r²SCAN predicts that CrPd6Te in P4/mmm has an energy above hull of 52 meV/atom, a cohesive energy of 3.96 eV/atom, a states at Fermi level of 0.98 per eV per atom, an unenhanced Sommerfeld coefficient of 18.56 mJ/(mol K²), a density of 10.81 g/cm³ and a formation energy with spin-orbit coupling of -0.161 eV/atom. r²SCAN predicts that Ti6Ga2C in Fm-3m has an energy above hull of 65 meV/atom, a cohesive energy of 5.11 eV/atom, a states at Fermi level of 0.92 per eV per atom, an unenhanced Sommerfeld coefficient of 19.53 mJ/(mol K²) and a density of 5.34 g/cm³. r²SCAN predicts that Ca3PtCu in Pmmn has an energy above hull of 73 meV/atom, a cohesive energy of 3.64 eV/atom, a states at Fermi level of 0.49 per eV per atom, an unenhanced Sommerfeld coefficient of 5.80 mJ/(mol K²), a density of 4.89 g/cm³ and a formation energy with spin-orbit coupling of -0.459 eV/atom. r²SCAN predicts that LaPd6Zn in P4/mmm has an energy above hull of 64 meV/atom, a cohesive energy of 4.29 eV/atom, a states at Fermi level of 0.73 per eV per atom, an unenhanced Sommerfeld coefficient of 13.68 mJ/(mol K²) and a density of 10.52 g/cm³. r²SCAN predicts that ErCo4B in P6/mmm has an energy above hull of 46 meV/atom, a states at Fermi level of 0.57 per eV per atom, an unenhanced Sommerfeld coefficient of 8.10 mJ/(mol K²), a density of 9.47 g/cm³ and a net moment without 4f moments of 4.5 μB per formula unit. r²SCAN predicts that Li4NbO4 in I4/m has an energy above hull of 106 meV/atom, a cohesive energy of 4.99 eV/atom, a states at Fermi level of 0.03 per eV per atom, an unenhanced Sommerfeld coefficient of 0.63 mJ/(mol K²) and a density of 3.22 g/cm³. r²SCAN predicts that LaRhSn5 in P4/mmm has an energy above hull of 79 meV/atom, a cohesive energy of 4.11 eV/atom, a states at Fermi level of 0.55 per eV per atom, an unenhanced Sommerfeld coefficient of 9.10 mJ/(mol K²), a density of 7.99 g/cm³ and a formation energy with spin-orbit coupling of -0.438 eV/atom. r2SCAN+U predicts that Ag3CrI2F6 in C2/m has an energy above hull of 94 meV/atom, a states at Fermi level of 0.13 per eV per atom, an unenhanced Sommerfeld coefficient of 3.6 mJ/(mol K²), a density of 5.46 g/cm³ and a formation energy with spin-orbit coupling of -1.568 eV/atom. r²SCAN gives Zr3Pt4 in R-3 an energy above hull of 34 meV/atom, a cohesive energy of 6.84 eV/atom, a states at Fermi level of 0.49 per eV per atom, an unenhanced Sommerfeld coefficient of 8.05 mJ/(mol K²), a density of 13.75 g/cm³ and a formation energy with spin-orbit coupling of -1.136 eV/atom. r2SCAN+U predicts that Ba4LaTi5O15 in C2/m has an energy above hull of 0.0 meV/atom, a states at Fermi level of 0.14 per eV per atom, an unenhanced Sommerfeld coefficient of 8.2 mJ/(mol K²) and a density of 6.13 g/cm³. r²SCAN predicts that LiCmCu2P2 in P-3m1 has an energy above hull of 0.0 meV/atom, a cohesive energy of 4.18 eV/atom, a states at Fermi level of 0.05 per eV per atom, an unenhanced Sommerfeld coefficient of 0.13 ×10⁻⁴ k_B/K per atom, a density of 8.02 g/cm³ and a net moment of 7 μB per formula unit. r²SCAN gives Ca6Au3N in P21/c an energy above hull of 49 meV/atom, a cohesive energy of 3.52 eV/atom, a states at Fermi level of 0.38 per eV per atom, an unenhanced Sommerfeld coefficient of 9.0 mJ/(mol K²), a density of 5.43 g/cm³ and a formation energy with spin-orbit coupling of -0.771 eV/atom.